{"formula": "thorium nickel phosphide (ThNi₂P₂)", "sg": "P4/nmm", "xc": "r2SCAN meta-GGA", "formation energy from the elements [eV per atom]": -1.07}